Computed values

formula  space group  system  functional  change of the net moment by a vacancy [μB]
Mg4 O5 V1  I4/m, tetragonal  neutral vacant vanadium site ($\mathrm{Va_{V}}$)  r2SCAN+U  1